DFT results

* CsSc2Zr2N5 (P63/mmc, No. 194): r²SCAN unit cell volume (Z = 2) 277.8 Å³
* Cu2Si2O5 (I422, No. 97): r2SCAN+U+rVV10 conventional cell volume (72 atoms) 1135 Å³
* NaBO2 (R-3c, No. 167): B3LYP unit-cell volume (hexagonal axes) 809.3 Å³, number of atoms in the cell 72, volume per atom 11.24 Å³
* CsMgBr3 (P63/mmc, No. 194): GGA-PBEsol unit-cell volume 319.5 Å³, number of formula units Z 2
* Fe4CoB2P (I4/mcm, No. 140): r²SCAN volume of the conventional unit cell (32 atoms) 302.7 Å³
* Ni4SbAs3 (Cmcm, No. 63): GGA-PBEsol cell volume 467.8 Å³, number of formula units Z 4
* ZnIn2GeN4 (I-42m, No. 121): r²SCAN unit cell volume 214.1 Å³, number of atoms in the cell 16
* SrLaCu2Ge2N2 (P4mm, No. 99): r²SCAN conventional cell volume 133.9 Å³, number of formula units Z 1